compound & symmetry & system & functional & remark & result \\
\hline
HgCd2Te2Se & Cmc21 & In on Cd's site & DD-RSH-CAM & - & transition level above valence band (+1/0) 1.35 eV; transition level below conduction band (+1/0) 0.00 eV \\
α-alumina & R$\bar{3}$c, rhombohedral & Zn–vacancy complex (Zn$_\text{Al}$–V$_\text{Al}$) & DFT-HSE06 & Zn_Al–v_Al(+2) can rearrange into a lower defect; Zn_Al–v_Al(+1) can rearrange into a lower defect; Zn_Al–v_Al can rearrange into a lower defect & transition level above valence band (+2/+1) 0.39 eV; transition level below conduction band (+2/+1) 7.72 eV \\
HfZrO$_{4}$ (HZO) & Pc, monoclinic & Y substituting for Hf (Y$_\text{Hf}$), modeled as an ordered alloy & DFT-r2SCAN & the host may rearrange around Y_Hf(+1) & transition level above valence band (+1/0) -0.15 eV \\
Ca3AsN & Pnma & O on As's site & DFT-HSE06 & - & transition level above valence band (+1/0) 1.12 eV; transition level below conduction band (+1/0) 0.58 eV; transition level above valence band (0/-1) 1.51 eV; transition level below conduction band (0/-1) 0.19 eV \\
ErMoO$_{4}$Cl & C2/m, monoclinic & H at an interstitial site (H$_\text{i}$) & r²SCAN with HSE06 band edges & 4f levels left out & transition level above valence band (+1/0) 2.62 eV; transition level below conduction band (+1/0) 1.14 eV \\
K3Al2As3 & P21/m & Pr on K's site, site 2e at 0.03 0.25 0.15 & r²SCAN+rVV10 with HSE06 band edges & further charges may be stable; 4f levels left out & transition level above valence band (+2/+1) 1.21 eV; transition level below conduction band (+2/+1) 0.88 eV; transition level above valence band (+1/0) 1.61 eV; transition level below conduction band (+1/0) 0.48 eV \\
beta-gallium oxide & C2/m, monoclinic & gallium–oxygen divacancy (V$_\text{Ga}$–V$_\text{O}$) & DFT-r2SCAN & v_Ga–v_O can rearrange into a lower defect & transition level above valence band (0/-1) 1.06 eV \\
ZnSnP14 & Pnma & C on P's site, site 8d at 0.02 0.58 0.85 & DFT-HSE06 & - & transition level above valence band (0/-1) 0.40 eV; transition level below conduction band (0/-1) 1.48 eV \\